FeBa4O5 in Cmcm | PBE+U | formation energy: -2.54 eV/atom
PdRhBaAs2 in I4/mmm | DFT (r2SCAN) (remark: the magnetic order is undecided) | net magnetic moment: 0.07 μB/atom
Sr2CdZn3P4 in Pm | DFT (r2SCAN) | density-of-states mass of the electrons: 0.56 mₑ | electron mass in the lightest direction: 0.15 mₑ | electron mass in the heaviest direction: 3.53 mₑ | electrons' distance to the next band at their edge: 0.22 eV | density-of-states mass of the holes: 0.57 mₑ | hole mass in the lightest direction: 0.28 mₑ
InTeBr in Pnnm | hybrid DFT (HSE06) | calculated least direct gap: 2.42 eV
BaPbBr4 in Pmn21 | hybrid DFT (HSE06) | calculated least direct gap: 4.09 eV
Bi2Ga5Zr2Hf in I4/mmm | DFT (r2SCAN) | formation energy: -0.46 eV/atom
BiMnRb in P4/nmm | r2SCAN+rVV10 | volume: 32.9 Å³/atom
Sn2Y in Cmcm | DFT (PBEsol) | phonon-limited resistivity at 300 K: 19.1 μΩ cm
fluorite-type Al2Pt, +2.4% biaxial strain in the (110) plane, other dimensions held | WC | density of states within about 0.2 eV of the Fermi level: 0.404 states/eV per atom | mean Fermi velocity: 9.727 10⁵ m/s
ReK3N3 in Cmcm | DFT (r2SCAN) | net magnetic moment: 0.00 μB/atom
PtK2As2 in Cmcm | DFT (r2SCAN) | volume: 27.3 Å³/atom
ZnCd2Cs3As3 in P-62m | HSEsol | calculated band gap: 0.65 eV
glaserite-type V2YK3O8 | DFT (r2SCAN) | density: 3.17 g/cm³ | energy above competing phases: 6 meV/atom | cohesive energy: 5.57 eV/atom
TaRu3C in Pm-3m, (210) surface | DFT (r2SCAN) | surface energy: 2.17 J/m2
antifluorite PdK2Cl6 | hybrid DFT (HSE06) | calculated least direct gap: 2.18 eV
YLiTeSe in R3m | hybrid DFT (HSE06) | net magnetic moment: 0.00 μB/atom